When alpha-NaAlO2 (space group R-3m, No. 166) is calculated with DFT-PBEsol, the volume is 9.5 Å³/atom.

We ran r²SCAN+rVV10 on PdSnSe (space group P213) and found that its net magnetic moment is 0.00 μB/atom.

When tetragonal Cr5Ge3 (space group I4/mcm, No. 140) (nonmagnetic calculation) is calculated with DFT-r2SCAN, the density is 7.98 g/cm³, the cohesive energy is 3.42 eV/atom and the states at Fermi level is 0.872 per eV per atom.

When cubic Gd2CdS4 (space group Fd-3m, No. 227) is calculated with DFT-PBE, the density is 4.99 g/cm³, the energy above competing phases is 16 meV/atom and the cohesive energy is 4.58 eV/atom. Experiment gives Gd2CdS4 (Th3P4 type, I-43d) a density of 5.82 g/cm³ (X-ray density).

We ran DFT-PBEsol on hexagonal SrLiP (space group P6_3/mmc, No. 194) and found that its density is 3.222 g/cm³, its mean distance to the nearest neighbour is 2.737 Å, its lattice constant a is 4.345 Å, its lattice constant c is 7.915 Å and its mean distance from the Li site to its 3 nearest neighbours is 2.509 Å.

When the point defect H_i in hexagonal ThAl2 (space group P6/mmm, No. 191) is calculated with DFT-r2SCAN, the binding energy of one added H atom is 0.14 eV, the volume that one added H atom takes up is -0.2 Å³ and the change of the cell's net moment with one H atom added is 0.00 μB.

When tetragonal spinel CoMn2O4 is calculated with r²SCAN+U (remark: the magnetic order is undecided), the net magnetic moment is 0.00 μB/atom. In experiments on CoMn2O4 (spinel), the saturation moment per atom is 0.014 μB (4 K).

When half-Heusler ScPtSb (space group F-43m) is calculated with derived from HSE06 and from r²SCAN's bands with HSE06's correction to the gap (with spin-orbit coupling), the computed band gap with spin-orbit coupling is 0.79 eV.

We ran DFT-r2SCAN on Re2BeSi (space group Fm-3m) and found that its net magnetic moment is 0.00 μB/atom.

We ran spin-polarised G0W0@HSE06 (with PBE+U's spin-orbit coupling added) on wurtzite MnO (space group P63mc) (start: HSE06) and found that its band gap by G0W0 from HSE06 with spin-orbit coupling is 2.63 eV, its splitting of the conduction edge between the spins by G0W0 from HSE06 with spin-orbit coupling is 0.00 eV and its margin from the conduction edge up to the lowest empty d level by G0W0 from HSE06 with spin-orbit coupling is 3.48 eV.

When Pb2PaO4Cl (space group P4/mmm) is calculated with DFT-PBE, the density is 8.74 g/cm³, the energy above competing phases is -47 meV/atom and the cohesive energy is 5.62 eV/atom.

When tetragonal ordered Mg0.5Hg0.5S (space group P-4m2, No. 115) (ε_[001] = -3%, uniaxial) is calculated with PBE+D3(BJ), the mean electron effective mass is 0.15 m_e.

We ran GW (G0W0@PBE) on tetragonal GeSi2 (space group I-4m2, No. 119) (ε_[001] = -1%, uniaxial) and found that its computed smallest direct gap is 0.946 eV.

When trigonal HfWC (space group P3m1, No. 156) is calculated with DFT-PBEsol (remark: without LO-TO splitting), the highest zone-center phonon frequency is 655 cm-1.

When trigonal ordered Sc0.5In0.5N (space group P3m1, No. 156) (biaxially strained by -3% in the (0001) plane) is calculated with DFT-PBE, the volume is 14.8 Å³/atom.

When monoclinic CoNiO2 (space group C2/m, No. 12) is calculated with DFT-PBEsol, the computed band gap is 0.00 eV.